DFT results

r2SCAN+rVV10 run on ordered Hg₀.₅Cd₀.₅S [P3m1, #156] finished: magnetic moment = 0.00 μB per atom
r2SCAN shifted to the HSE06 gap run on Sc(TeO₃)F [Pnna, #52] finished: direct absorption onset at α = 1 μm⁻¹ = 5.07 eV, calculated absorption edge offset above Eg = 0.47 eV, direct absorption onset at α = 10 μm⁻¹ = 5.50 eV, coefficient of direct absorption for 589 nm light = 0.00 per μm, theoretical maximum power conversion efficiency of a 0.5 μm thick solar cell from direct absorption = 0.0 %
r²SCAN run on CuCrZrS4 [Cm] finished: E_f = -1.19 eV per atom
r2SCAN shifted to the HSE06 gap run on Li₁₀N₃Br [P6̄m2, #187] finished: no(589 nm) = 2.21, n (E ∥ c, λ = 589 nm) = 2.19
PBEsol+SOC run on MgTa₃Ru₄ [I4/mmm, #139] finished: electron-phonon resistivity at 300 K = 46.0 uOhm cm
HSE run on K₆AsBi [P6̄m2, #187], +1% isotropic strain within the (101̄0) plane finished: calculated lowest direct bandgap = 0.493 eV, strain energy = 0.602 meV per atom, avg. in-plane stress (+ = tension) = 0.241 GPa
r2SCAN+rVV10 with HSE06 band edges run on InAlSb2 [R3m], In on Al's site, in the growth that favours it most finished: formation energy for EF in the middle of the band gap = -0.10 eV
PBEsol+DMFT at 600 K with a fixed double counting, paramagnetic run on Co₁₃Pd₄B₂ [Cmmm, #65], double counting: fixed, bands: pbesol, kelvin: 600 finished: PM-state E_gap (DMFT) = 0.0 eV, mass renormalisation factor within DMFT = 3.83, DMFT electronic specific heat coefficient per formula unit = 643.5 mJ/(mol K²), maximum persistent local moment μ_loc (one Cartesian component, paramagnetic DMFT) = 1.40 Bohr magnetons, maximum root-mean-square z component of the instantaneous local moment in DMFT = 1.81 Bohr magnetons
r²SCAN run on Nb₅FeRu₁₀B₄ [P4/m, #83] finished: occupation n_4d per Nb atom = 4.0, centre of gravity of the occupied Nb 4d states with respect to the Fermi energy = -2.99 eV, occupation n_3d per Fe atom = 6.4, centre of gravity of the occupied Fe 3d states with respect to the Fermi energy = -3.67 eV, occupation n_4d per Ru atom = 7.2, centre of gravity of the occupied Ru 4d states with respect to the Fermi energy = -3.14 eV
r2SCAN+rVV10 with HSE06 band edges run on SiAsTe₃ [R3̄, #148], point defect I_Te (remark: further charges may be stable) finished: transition level (+/−) above Ev = 1.00 eV, transition level (+/−) below Ec = 0.03 eV
optB88-vdW run on Hf₃Te₂ [I4/mmm, #139], point defect Sc_Hf (10-fold site), on 1 of 15 sublattice sites (remark: doubtful: it includes the strain energy of another functional's geometry) finished: substitution energy = 0.09 eV
r²SCAN run on Rb2Pu3O8(TeO3)2 [P-1] finished: net magnetization = 0.062 T
r²SCAN run on HfTi₂ [P6/mmm, #191] finished: absorption cross section per unit volume of a small sphere in water from 400 to 700 nm = 13 μm²/μm³, absorption cross section per unit volume of a small sphere in water from 700 to 1350 nm = 3.9 μm²/μm³
GGA-PBEsol run on ordered Cd₀.₂₅Zn₀.₇₅Se₀.₅Te₀.₅ [P3m1, #156] finished: E_f = -0.46 eV per atom
HSE run on europium sesquioxide [C2/m, #12] finished: calculated VBM–CBM gap = 3.08 eV [experiment: Eu2O3 (B-form, C2/m): optical gap 4.9 eV (film, 298 K, UV absorption edge)]
r²SCAN run on BaPdMoO6 [P312], at 600 K finished: median MFP of heat-carrying phonons = 4.6 nm, median velocity of the phonons responsible for heat conduction = 2.5 km s⁻¹, τ_median of heat-conducting phonons = 1.9 ps
r2SCAN+rVV10 with HSE06 band edges run on ZnIn₂TeSe₃ [P1, #1], point defect Se_Te, at the defect's most favorable μ limit finished: formation energy for EF in the middle of the band gap = -0.02 eV
r²SCAN run on SrAgIn [Pnma, #62] finished: bulk resistivity times mean free path along the axis where the product is largest = 38.5 ×10⁻¹⁶ Ω m²
r²SCAN run on Mo₂GaB [P6₃/mmc, #194] finished: modulus of the gallium nuclear quadrupole coupling e²Qq/h = 41.0 MHz, highest ν_NQR(Ga) = 20.5 MHz, Vzz(B) = -0.11 ×10²¹ V/m², EFG asymmetry (B) = 0.00, modulus of the boron nuclear quadrupole coupling e²Qq/h = 0.107 MHz, highest ν_NQR(B) = 0.053 MHz
r²SCAN run on CrCuAl₂ [P4/mmm, #123] finished: Fermi-level DOS projected onto Cr 3d orbitals (per eV per Cr atom) = 0.50, Fermi-level DOS projected onto Cu 3d orbitals (per eV per Cu atom) = 0.053, Fermi-level DOS projected onto Al 3p orbitals (per eV per Al atom) = 0.12
HSE run on Be2PH [Pm] finished: calculated VBM–CBM gap = 3.06 eV
r²SCAN run on Ag2CuSnS4 [I-4] finished: occupation n_4d per Ag atom = 9.8, centre of gravity of the occupied Ag 4d states with respect to the Fermi energy = -3.35 eV, occupation n_3d per Cu atom = 9.6, centre of gravity of the occupied Cu 3d states with respect to the Fermi energy = -2.05 eV, occupation n_5s per Sn atom = 1.2, centre of gravity of the occupied Sn 5s states with respect to the Fermi energy = -8.60 eV
r2SCAN+rVV10 run on Rb₂ThI₂Cl₄ [I4/mmm, #139] finished: E_above_hull = 60 meV per atom, crystal binding energy relative to isolated atoms = 3.95 eV per atom, density = 3.99 g/cm3, formation enthalpy with spin-orbit coupling = -2.154 eV per atom
r²SCAN run on Ba₂Cu₂O₅ [Pna2₁, #33] finished: stiffness matrix element C11 = 47.1 GPa, stiffness matrix element C12 = 22.9 GPa, stiffness matrix element C13 = 49.5 GPa, stiffness matrix element C22 = 65.6 GPa, stiffness matrix element C23 = 43.3 GPa, stiffness matrix element C33 = 126 GPa
G0W0+BSE run on beta-trilithium phosphate, ε_[100] = -2%, uniaxial finished: binding energy E_bind of the lowest momentum-direct exciton = 1.325 eV, refractive index at 589 nm including excitonic effects = 1.607 [experiment: unstrained Li3PO4 (lithiophosphate, Pmn21): refractive index 1.567 (at 589 nm, greatest principal value)]
r²SCAN run on zinc carbodiimide (100) surface [Cmc2₁, #36] finished: specific surface energy = 0.48 J/m^2
Boltzmann transport with scattering in proportion to the density of states (r2SCAN's bands fitted to HSE06's, with spin-orbit coupling) run on Cu2HgSnTe4 [I-4] finished: undoped Seebeck coefficient at room temperature (scattering rate proportional to the DOS) = -267 μV K⁻¹, thermoelectric power for 10²⁰ electrons/cm³ at room temperature assuming a relaxation time inversely proportional to the density of states = -19 μV K⁻¹, Seebeck coefficient at room temperature and a hole concentration of 10²⁰ cm⁻³ (scattering rate proportional to the DOS) = 42 μV K⁻¹
r²SCAN run on HfCo2RuB [P4/mmm] finished: Fermi-level density of states g(EF) in the presence of SOC = 0.37 per eV per atom, cohesive energy with SOC = 5.91 eV per atom
HSE run on Ba₃Ta₂TiO₉ [P3̄m1, #164], neutral point defect V_Ta, supercell of 45 atoms finished: D(E) averaged from about 0.4 eV below to about 0.4 eV above EF = 0.133 states/eV per atom
r2SCAN+rVV10 run on Li₂CaMg₂HfN₄ (011̄2) surface [P3̄m1, #164] finished: surface ionization energy = 2.87 eV
r²SCAN run on Li₃SrPd (100) surface [P2₁/m, #11] finished: specific surface energy = 0.44 J/m^2
r²SCAN run on Hf₄GaBi [I422, #97] finished: mean atomic volume = 21.3 A^3/atom